DFT results

Compound & Theory & Lowest optical phonon at the zone centre (negative if imaginary) [cm⁻¹] & Mean lattice thermal conductivity at 300 K [W/(m K)] & Mean lattice thermal conductivity at 300 K with a single isotope of each element [W/(m K)] \\
\hline
spinel Sc2MgSe4 & PBEsol & 60.78 & 5.398 & 5.471 \\